Pt₅Rh₂ in C2/m, No. 12 / r2SCAN / V_zz at the Rh nucleus -0.46 ×10²¹ V/m²
ordered LaNi₂Ga₀.₅Al₀.₅ in P3̄m1, No. 164 / r2SCAN / V_zz at the La nucleus -9.73 ×10²¹ V/m² / La-site field-gradient asymmetry parameter 0.00 / La quadrupolar coupling constant C_Q (absolute value) 48.5 MHz / highest ν_NQR(La) 10.4 MHz / V_zz at the Ga nucleus 11.6 ×10²¹ V/m² / Ga-site field-gradient asymmetry parameter 0.00
Ba₇FeB₆O₁₈ in R3̄, No. 148 / r2SCAN+U / V_zz at the Fe nucleus 1.01 ×10²¹ V/m² / Fe-site field-gradient asymmetry parameter 0.00 / V_zz at the B nucleus 2.59 ×10²¹ V/m² / B-site field-gradient asymmetry parameter 0.21 / B quadrupolar coupling constant C_Q (absolute value) 2.54 MHz / highest ν_NQR(B) 1.28 MHz
Rh₂CoNb in P4/mmm, No. 123 / r2SCAN / V_zz at the Nb nucleus 0.71 ×10²¹ V/m² / Nb-site field-gradient asymmetry parameter 0.97 / Nb quadrupolar coupling constant C_Q (absolute value) 5.48 MHz / highest ν_NQR(Nb) 0.841 MHz / V_zz at the Co nucleus -4.04 ×10²¹ V/m² / Co-site field-gradient asymmetry parameter 0.12
Al(TeO3)F in P21/c / r2SCAN / V_zz at the F nucleus 6.20 ×10²¹ V/m² / F-site field-gradient asymmetry parameter 0.75
La2Pd3Ag in Pnma / r2SCAN / V_zz at the Ag nucleus 2.54 ×10²¹ V/m² / Ag-site field-gradient asymmetry parameter 0.90
ULi₂GeSe₄ in P2/m, No. 10 / r2SCAN / V_zz at the Ge nucleus 1.33 ×10²¹ V/m² / Ge-site field-gradient asymmetry parameter 0.43 / Ge quadrupolar coupling constant C_Q (absolute value) 6.29 MHz / highest ν_NQR(Ge) 1.03 MHz
GaAu₂Ge in R3m, No. 160 / r2SCAN / V_zz at the Ga nucleus 0.46 ×10²¹ V/m² / Ga-site field-gradient asymmetry parameter 0.00 / Ga quadrupolar coupling constant C_Q (absolute value) 1.88 MHz / highest ν_NQR(Ga) 0.941 MHz / V_zz at the Ge nucleus -1.77 ×10²¹ V/m² / Ge-site field-gradient asymmetry parameter 0.00